[r²SCAN] Ta5Si3N (space group P63/mcm): G-modulus = 133 GPa, tensile modulus = 337 GPa